DFT results

Q: What does hybrid DFT (HSE06) give for NbMoN2 (P-6m2)?
A: The volume of the conventional unit cell (Z = 1) is 41.00 Å³.

Task: estimate the DFT (r2SCAN) result for Ca₃Zn₂As₂H₄ (R-3m, no. 166).
Answer: volume of the conventional unit cell (hexagonal axes) 561.0 Å³, number of atoms in the cell 33 and volume per atom 17.00 Å³

Q: What does TM give for RbCdIrBrCl₅ (P1, no. 1)?
A: The volume of the conventional unit cell (Z = 1) is 268.5 Å³.

Task: estimate the PET-OMat-S (machine-learned potential) result for ilmenite-type manganese titanate.
Answer: volume of the conventional unit cell (hexagonal axes) 338.4 Å³ and number of formula units Z 6

Q: What does PBEsol+U give for MgCuO₂ (P-6m2, no. 187)?
A: The volume of the conventional unit cell (Z = 1) is 43.64 Å³.

Q: What does SCAN+rVV10 give for aluminum niobate (Cmmm, no. 65)?
A: The volume of the conventional unit cell (Z = 2) is 122.6 Å³.

Q: What does DFT (PBEsol) give for hcp Co (P63/mmc)?
A: The volume of the conventional unit cell is 20.67 Å³ and the number of atoms in the cell is 2.

Task: estimate the DFT (r2SCAN) result for AgCu₂PSe₄ (I-42m, no. 121).
Answer: volume of the conventional unit cell 347.9 Å³, number of formula units Z 2 and volume per atom 21.74 Å³